Calculated properties

Crystal  Space group  Theory  Remark  Result
Ba2As2O7  Imma  r²SCAN  -  unit cell volume (Z = 4) 577.2 Å³
Nb3C14Te6  P-6, hexagonal  r²SCAN+rVV10  -  unit cell volume (23 atoms) 397.9 Å³
Li2CuPb  F-43m, cubic  PET-OMat-S (machine-learned potential)  -  unit cell volume 268.7 Å³; number of formula units Z 4
IrIn5  Pmma  r²SCAN  -  unit cell volume 273.8 Å³; number of formula units Z 2; volume per atom 22.82 Å³
purple plague (AuAl2)  Fm-3m  PBEsol  -  unit cell volume 216.1 Å³; number of atoms in the cell 12; volume per atom 18.01 Å³
CdHg4Te5  I-4m2, tetragonal  r²SCAN  -  unit cell volume 710.9 Å³; number of formula units Z 2; volume per atom 35.54 Å³
PF5  P6_3/mmc, hexagonal  rVV10  doubtful: two programs disagree under rVV10  unit cell volume (12 atoms) 158.2 Å³
ReB3  P-6m2  PBEsol  -  unit cell volume (Z = 1) 33.28 Å³; volume per atom 8.320 Å³
Ga3AlP4  P-4m2, tetragonal  LDA  -  unit cell volume 160.6 Å³; number of formula units Z 1; volume per atom 20.08 Å³
Ta2VB4  Immm, orthorhombic  PBEsol  -  unit cell volume (14 atoms) 135.8 Å³; volume per atom 9.702 Å³
K4Cl3Br  Pmmm, orthorhombic  MACE-MPA-0 (machine-learned potential)  -  unit cell volume 234.2 Å³; number of formula units Z 1
GeCSi6  Cm, monoclinic  r²SCAN  -  unit cell volume (16 atoms) 282.4 Å³
In2NP  P-6m2  optB88-vdW  -  unit cell volume 101.9 Å³; number of formula units Z 1; volume per atom 25.48 Å³
KNbO2  P63/mmc  LDA  -  unit cell volume 95.54 Å³; number of formula units Z 2
AlSn3C3N  Pm, monoclinic  HSE06  -  unit cell volume (Z = 1) 116.8 Å³
Ta6Mo3W2Co  Immm  PBEsol  -  unit cell volume 384.3 Å³; number of atoms in the cell 24
stannite-type Cu2ZnGeS4  -  MACE-MPA-0+D3(BJ) (machine-learned potential)  -  unit cell volume (16 atoms) 294.1 Å³
CsIBr6  R-3  HSE06  -  unit cell volume (hexagonal axes) 959.1 Å³; number of formula units Z 3; volume per atom 39.96 Å³
InI  Cmcm, orthorhombic  r²SCAN  -  unit cell volume 303.2 Å³; number of atoms in the cell 8
Ag2BaNb2O7  I4/mmm, tetragonal  r²SCAN  -  unit cell volume (24 atoms) 340.7 Å³
K3S2O  P3, trigonal  SevenNet-l3i5 (machine-learned potential)  -  unit cell volume 324.5 Å³; number of atoms in the cell 12
Ca2MgTe2S  Immm  SevenNet-l3i5 (machine-learned potential)  -  unit cell volume (12 atoms) 333.9 Å³
GeSi2O6  C222, orthorhombic  PBE+D3(BJ)  -  unit cell volume 263.5 Å³; number of formula units Z 2
Zr3NbMn4  Pmmm, orthorhombic  PBEsol  -  unit cell volume (Z = 1) 120.9 Å³; volume per atom 15.12 Å³